Calculated properties

| formula | space group | functional | result |
|---|---|---|---|
| bismuth ruthenium oxide (BiRuO4) | P2_1, No. 4 | r²SCAN+rVV10 | cell volume 149.3 Å³; number of atoms in the cell 12 |
| zirconium ruthenium oxide (ZrRu2O6) | P-31m, No. 162 | r²SCAN | unit cell volume (9 atoms) 102.2 Å³ |
| CoFe2O4 | Fd-3m | PBEsol | unit-cell volume 521.0 Å³; number of atoms in the cell 56 |
| AlBBaF2O3 | P6_3/m, No. 176 | HSE06 | unit cell volume (Z = 2) 195.9 Å³ |